DFT results

When tetragonal TlAmMo2O8 (space group P4/nnc) is calculated with DFT-r2SCAN, the energy above the ground-state hull is 0.0 meV atom⁻¹, the cohesive energy is 5.51 eV/atom, the density is 6.73 g/cm³ and the formation enthalpy with spin-orbit coupling is -2.305 eV/atom.

When orthorhombic Sr2SnS3F2 (space group Pnma) is calculated with DFT-r2SCAN, the Frohlich constant for electrons is 2.45, the polaronic binding energy of a conduction electron is 90 meV, the electron polaron mass is 1.2 mₑ and the average LO phonon energy is 36 meV.